First-principles data

| crystal | symmetry | functional | volume of the conventional unit cell (hexagonal axes) [Å³] | number of atoms in the cell |
|---|---|---|---|---|
| ordered Cs<sub>1.5</sub>Li<sub>1.5</sub>Bi | R-3m, #166 | WC | 953.5 | 24 |